Calculated properties

PdPtBi2 (No. 164) by DFT (r2SCAN) -> Pd-site Vzz -6.86 ×10²¹ V/m², EFG asymmetry (Pd) 0.00, magnitude of CQ(Pd) 109 MHz, highest NQR transition frequency for Pd 32.8 MHz, Bi-site Vzz 3.58 ×10²¹ V/m², EFG asymmetry (Bi) 0.00
In0.5Al0.5As0.5P0.5/InP, (110) orientation, at the in-plane lattice constant of InP by HSE06 with spin–orbit coupling -> conduction band discontinuity ΔEc (positive if higher in InP) -0.335 eV, valence band discontinuity ΔEv (positive if higher in In0.5Al0.5As0.5P0.5) 0.063 eV, theoretical energy gap of In0.5Al0.5As0.5P0.5 1.657 eV, theoretical energy gap of InP 1.384 eV
K5CuP2 (No. 166) by r²SCAN+rVV10 -> energy above the ground-state hull 0.0 meV atom⁻¹, cohesive energy 2.38 eV atom⁻¹, density ρ 2.35 g/cm^3
alpha-tin (No. 227), (311) surface plane, 5.9 Å slab, dangling bonds saturated with H by hybrid DFT (HSE06) -> theoretical band gap Eg 1.99 eV [expt.: bulk Sn (α, Fd-3m): band gap 0.0 eV (0 K)]
Pnma GaO2H(100) on P3221 SiO2(10-11), fit 2 by r²SCAN+rVV10 with HSE06 band edges -> valence band discontinuity ΔEv (positive if higher in GaO2H) -0.220 eV, conduction band discontinuity ΔEc (positive if higher in GaO2H) -2.56 eV
CaO3 (No. 41), (001) plane strained biaxially by +0.5% by DFT-PBEsol (remark: without LO-TO splitting) -> highest Γ-point phonon frequency 924 cm-1
BaAs (P-62m), on the lattice of BaSb by hybrid DFT (HSE06) -> theoretical band gap Eg 0.84 eV
Ga4Fe4N (No. 139) by DFT-PBEsol -> theoretical band gap Eg 0.00 eV
CaHfRh4Si4 (No. 123) by DFT (r2SCAN) -> spectral width of the indefinite-permittivity range 0.00 eV, average interband ε₂ between 800 and 2500 nm 40
β-Ga2O3/β-(Al0.375Ga0.625)2O3, (−201) orientation, at the in-plane lattice constant of β-Al0.5Ga1.5O3 by a dielectric-dependent hybrid with spin–orbit coupling (remark: this method failed a lab check: barrier for holes) -> valence band discontinuity ΔEv (positive if higher in β-Ga2O3) 0.131 eV
MoPdPt (No. 59) by DFT (r2SCAN) -> ε2 at 0.5 eV excluding the intraband (Drude) term 44, ε2 at 0.75 eV excluding the intraband (Drude) term 48, ε2 at 1 eV excluding the intraband (Drude) term 56, ε2 at 1.25 eV excluding the intraband (Drude) term 43, ε2 at 1.5 eV excluding the intraband (Drude) term 37, ε2 at 2 eV excluding the intraband (Drude) term 35
WReTeSe3 (No. 31) by SCAN -> density of states within about 0.4 eV of the Fermi energy 0.381 states/eV per atom